First-principles data

Q: What does PBEsol give for zinc selenide (No. 181)?
A: The highest zone-centre vibration of the computed cell is 236.9 cm⁻¹.

Task: estimate the r2SCAN result for MgAgAs-type PtLuSb (remark: may be too low, without LO-TO splitting).
Answer: highest phonon frequency 175 cm-1